{"formula": "AuRbCl2", "sg": "I-42m", "xc": "r²SCAN+rVV10", "E_f [eV atom⁻¹]": -1.32}
{"formula": "Zn2MgO3", "sg": "I-4m2", "xc": "MS2", "remark": "doubtful: it includes the strain energy of another functional's geometry", "E_f [eV atom⁻¹]": -1.79}
{"formula": "full-Heusler Pd2LiGe", "xc": "PET-MAD-S 1.6 (machine-learned potential)", "E_f [eV atom⁻¹]": -0.59}
{"formula": "MnCuGe", "sg": "F-43m", "xc": "PBE", "E_f [eV atom⁻¹]": 0.11}
{"formula": "Os2Pa", "sg": "Fd-3m", "xc": "r2SCAN", "E_f [eV atom⁻¹]": -0.28}
{"formula": "MoCaO3", "sg": "P21/c", "xc": "r²SCAN+U", "E_f [eV atom⁻¹]": -2.63, "experiment": "MoCaO3 (Pnma): formation enthalpy = -299.4 kcal/mol (298 K)"}
{"formula": "CrAl2F9", "sg": "P-3m1", "xc": "r²SCAN+U", "E_f [eV atom⁻¹]": -3.58}
{"formula": "BaPd2Al2", "sg": "I4/mmm", "xc": "r2SCAN", "E_f [eV atom⁻¹]": -0.69}
{"formula": "Pb3BaCl4F4", "sg": "P4mm", "xc": "HSE06", "E_f [eV atom⁻¹]": -2.24}
{"formula": "SnRhS", "sg": "P21/c", "xc": "r²SCAN+rVV10", "E_f [eV atom⁻¹]": -0.64}
{"formula": "Ge5C3", "sg": "P-43m", "xc": "PBE", "E_f [eV atom⁻¹]": 0.60}
{"formula": "Mn3MoB4", "sg": "Pm", "xc": "r2SCAN", "E_f [eV atom⁻¹]": -0.45}
{"formula": "PbNaF3", "sg": "Cmcm", "xc": "r2SCAN", "E_f [eV atom⁻¹]": -2.69}
{"formula": "BiPbCsBr6", "sg": "P21/m", "xc": "r²SCAN+rVV10", "E_f [eV atom⁻¹]": -1.16}
{"formula": "Rh6MnB3", "sg": "P63mc", "xc": "r2SCAN", "E_f [eV atom⁻¹]": -0.35}
{"formula": "PtGe2", "sg": "Fm-3m", "xc": "r2SCAN", "E_f [eV atom⁻¹]": -0.27}
{"formula": "Y2LaN3", "sg": "I4/mmm", "xc": "r2SCAN", "E_f [eV atom⁻¹]": -1.75}
{"formula": "K4Ta3O10H2", "sg": "Amm2", "xc": "r2SCAN", "E_f [eV atom⁻¹]": -2.49}
{"formula": "Ni2CoFe2", "sg": "Cm", "xc": "RPBE", "remark": "doubtful: it includes the strain energy of another functional's geometry", "E_f [eV atom⁻¹]": -0.01}
{"formula": "MgK4I6", "sg": "Im-3m", "xc": "r²SCAN+rVV10", "E_f [eV atom⁻¹]": -1.51}
{"formula": "Ti5Ga2N3", "sg": "R-3m", "xc": "r2SCAN", "E_f [eV atom⁻¹]": -1.44}
{"formula": "Pt2SeI2", "sg": "I-4m2", "xc": "r²SCAN+D4", "E_f [eV atom⁻¹]": -0.21}
{"formula": "PtCaN", "sg": "Pmmm", "xc": "r²SCAN+rVV10", "E_f [eV atom⁻¹]": -0.84}
{"formula": "C54 TiGe2", "xc": "PBE", "E_f [eV atom⁻¹]": -0.42}